We ran DFT-r2SCAN on Nb$_{2}$WRh (space group P4/mmm) and found that its principal EFG component V$_{zz}$ at the Nb site is 1.13 ×10²¹ V/m², its EFG asymmetry (Nb) is 0.00, its absolute value of the nuclear quadrupole coupling constant of niobium is 8.74 MHz, its max. NQR freq. (Nb) is 1.46 MHz, its principal EFG component V$_{zz}$ at the W site is 11.8 ×10²¹ V/m² and its EFG asymmetry (W) is 0.00.

We ran DFT-r2SCAN on SrPt$_{2}$AlSn (space group P4/nmm) and found that its principal EFG component V$_{zz}$ at the Sn site is -2.04 ×10²¹ V/m² and its EFG asymmetry (Sn) is 0.00.

We ran DFT-r2SCAN on Zr2NbFe5B2 (space group P4/mbm) and found that its principal EFG component V$_{zz}$ at the Zr site is 7.62 ×10²¹ V/m², its EFG asymmetry (Zr) is 0.33, its absolute value of the nuclear quadrupole coupling constant of zirconium is 32.4 MHz, its max. NQR freq. (Zr) is 9.54 MHz, its principal EFG component V$_{zz}$ at the Nb site is -0.72 ×10²¹ V/m² and its EFG asymmetry (Nb) is 0.00.

We ran r2SCAN+rVV10 on GeAsTe3 (space group P-31m) and found that its principal EFG component V$_{zz}$ at the Ge site is -5.36 ×10²¹ V/m², its EFG asymmetry (Ge) is 0.00, its absolute value of the nuclear quadrupole coupling constant of germanium is 25.4 MHz, its max. NQR freq. (Ge) is 4.23 MHz, its principal EFG component V$_{zz}$ at the As site is 3.45 ×10²¹ V/m² and its EFG asymmetry (As) is 0.00.

When La$_{3}$Rh$_{2}$(CN)$_{2}$N (space group I4/mmm) is calculated with DFT-r2SCAN, the principal EFG component V$_{zz}$ at the Rh site is 5.49 ×10²¹ V/m², the EFG asymmetry (Rh) is 0.00, the principal EFG component V$_{zz}$ at the C site is -2.06 ×10²¹ V/m² and the EFG asymmetry (C) is 0.00.

When Ti$_{2}$Pt$_{4}$Zn$_{3}$ (space group C2/m) is calculated with DFT-r2SCAN, the principal EFG component V$_{zz}$ at the Ti site is 3.38 ×10²¹ V/m², the EFG asymmetry (Ti) is 0.04, the absolute value of the nuclear quadrupole coupling constant of titanium is 20.2 MHz and the max. NQR freq. (Ti) is 4.33 MHz.

We ran DFT-r2SCAN on La$_{4}$Mg$_{3}$Sn (space group R$\bar{3}$m) and found that its principal EFG component V$_{zz}$ at the Sn site is -1.24 ×10²¹ V/m² and its EFG asymmetry (Sn) is 0.00.

We ran DFT-r2SCAN on SrAgZn$_{2}$ (space group Pmn2$_{1}$) and found that its principal EFG component V$_{zz}$ at the Sr site is -1.96 ×10²¹ V/m², its EFG asymmetry (Sr) is 0.65, its absolute value of the nuclear quadrupole coupling constant of strontium is 14.5 MHz, its max. NQR freq. (Sr) is 2.33 MHz, its principal EFG component V$_{zz}$ at the Ag site is 9.45 ×10²¹ V/m² and its EFG asymmetry (Ag) is 0.48.

We ran r2SCAN+U on FeTi$_{3}$Sb$_{2}$(PO$_{4}$)$_{6}$ (space group R3) and found that its principal EFG component V$_{zz}$ at the Fe site is -15.7 ×10²¹ V/m² and its EFG asymmetry (Fe) is 0.00.

We ran DFT-r2SCAN on NiCrN2 (space group I-42d) and found that its principal EFG component V$_{zz}$ at the Ni site is 0.77 ×10²¹ V/m², its EFG asymmetry (Ni) is 0.00, its absolute value of the nuclear quadrupole coupling constant of nickel is 3.02 MHz, its max. NQR freq. (Ni) is 1.51 MHz, its principal EFG component V$_{zz}$ at the Cr site is -1.00 ×10²¹ V/m² and its EFG asymmetry (Cr) is 0.00.

When double perovskite NiMnSc$_{2}$O$_{6}$ is calculated with r2SCAN+U, the principal EFG component V$_{zz}$ at the Ni site is 2.37 ×10²¹ V/m², the EFG asymmetry (Ni) is 0.14, the absolute value of the nuclear quadrupole coupling constant of nickel is 9.28 MHz, the max. NQR freq. (Ni) is 4.65 MHz, the principal EFG component V$_{zz}$ at the Mn site is -1.99 ×10²¹ V/m² and the EFG asymmetry (Mn) is 0.29.

We ran r2SCAN+rVV10 on C9H10NO12Pr (space group P-1) and found that its principal EFG component V$_{zz}$ at the N site is -8.54 ×10²¹ V/m², its EFG asymmetry (N) is 0.27, its absolute value of the nuclear quadrupole coupling constant of nitrogen is 4.22 MHz and its max. NQR freq. (N) is 3.45 MHz.

We ran r2SCAN+rVV10 on C$_{6}$H$_{4}$KNO$_{3}$ (space group P2$_{1}$/c) and found that its principal EFG component V$_{zz}$ at the K site is 1.52 ×10²¹ V/m², its EFG asymmetry (K) is 0.76, its absolute value of the nuclear quadrupole coupling constant of potassium is 2.22 MHz, its max. NQR freq. (K) is 1.21 MHz, its principal EFG component V$_{zz}$ at the N site is -2.23 ×10²¹ V/m² and its EFG asymmetry (N) is 0.97.

We ran DFT-r2SCAN on La2Pd4Zn3Ga (space group P-4m2) and found that its principal EFG component V$_{zz}$ at the La site is -1.52 ×10²¹ V/m², its EFG asymmetry (La) is 0.33, its absolute value of the nuclear quadrupole coupling constant of lanthanum is 7.58 MHz, its max. NQR freq. (La) is 1.61 MHz, its principal EFG component V$_{zz}$ at the Ga site is -2.64 ×10²¹ V/m² and its EFG asymmetry (Ga) is 0.00.

We ran DFT-r2SCAN on La$_{2}$MgZn$_{4}$Al$_{3}$ (space group P$\bar{4}$m2) and found that its principal EFG component V$_{zz}$ at the La site is 6.40 ×10²¹ V/m², its EFG asymmetry (La) is 0.56, its absolute value of the nuclear quadrupole coupling constant of lanthanum is 31.9 MHz, its max. NQR freq. (La) is 6.61 MHz, its principal EFG component V$_{zz}$ at the Mg site is -0.72 ×10²¹ V/m² and its EFG asymmetry (Mg) is 0.00.

We ran r2SCAN+rVV10 on RbMgInBr4 (space group P21/m) and found that its principal EFG component V$_{zz}$ at the Rb site is -2.18 ×10²¹ V/m², its EFG asymmetry (Rb) is 0.25, its absolute value of the nuclear quadrupole coupling constant of rubidium is 7.05 MHz, its max. NQR freq. (Rb) is 3.56 MHz, its principal EFG component V$_{zz}$ at the Mg site is -0.22 ×10²¹ V/m² and its EFG asymmetry (Mg) is 0.30.